Calculated properties

When Rb2NaP [P63/mmc] is calculated with ωB97X, the unit cell volume (Z = 2) is 268.0 Å³.
When vacancy-ordered double perovskite cesium titanium iodide is calculated with r2SCAN+rVV10, the volume of the unit cell (Z = 4) is 1490 Å³.
When Te2BiAsCl2 [Cm] is calculated with rVV10, the unit cell volume (Z = 4) is 738.0 Å³.
When K4LiAlS4 [I222] is calculated with GGA-PBE, the volume of the conventional unit cell is 534.6 Å³ and the number of atoms in the cell is 20.
When AuNi2Sn [P4/mmm] is calculated with r²SCAN, the cell volume V is 57.79 Å³ and the number of atoms in the cell is 4.
When Mo3Al4 [I4/mmm] is calculated with r²SCAN, the unit cell volume (14 atoms) is 212.7 Å³ and the volume per atom is 15.19 Å³.
When A-type lanthanum oxide is calculated with PET-OMAD-S (machine-learned potential) (remark: doubtful: it relaxed to a cell whose proportions differ from the given one's by over 8%), the volume of the conventional unit cell is 79.19 Å³ and the number of atoms in the cell is 5.
We ran r2SCAN+rVV10 on Zn3BeTe4 [P-43m] and found that its unit cell volume (Z = 1) is 213.0 Å³.